Calculated properties

rhombohedral Bi2Te3 (No. 166) by r²SCAN+rVV10 -> E above hull 0.0 meV/atom, cohesive energy of the solid 2.79 eV/atom, mass per unit volume 7.59 g/cm3, SOC-corrected formation energy -0.193 eV/atom [observed: cohesive energy 2.34 eV per atom (heats of formation), density 7.73 g/cm³ (298 K), formation enthalpy -18.7 kcal/mol (rhombohedral, 298 K)]
CaMgPt2Ge2 (No. 164) by r2SCAN meta-GGA -> Fermi-level DOS including spin-orbit effects 0.37 per eV per atom
Rh6Sn5B2 (No. 189) by r2SCAN meta-GGA -> phonon energy ħω below which 50% of the resistivity ρ(77 K) arises 14 meV
ZrNiCuAl (No. 216), +1.5% equibiaxial strain in (001), other strain components zero by DFT (PBEsol) -> lowest optical-branch frequency at the BZ center (negative for an imaginary mode) 110.0 cm⁻¹
Hf2FePt (No. 123) by r2SCAN meta-GGA -> absorptive part of the interband relative permittivity at 3 eV 12, absorptive part of the interband relative permittivity at 5 eV 10
ε-Bi2O3 by r2SCAN meta-GGA -> average electronic part of the relative permittivity 5.132, isotropically averaged refractive index n(λ → ∞) 2.265 [observed: Bi2O3 (P21/c): refractive index 2.45 (at 589 nm)]
Lu3W electrode on SiO2 by r2SCAN meta-GGA (remark: a learned potential made the glass) -> effective work function of the metal on the dielectric 3.253 eV, work function Φ of the detached electrode 2.948 eV, work of separation W_sep without relaxation 3.173 J/m²
Ba6PN2 (No. 12), (010) surface, film thickness 4.1 Å by TM -> electron work function 1.94 eV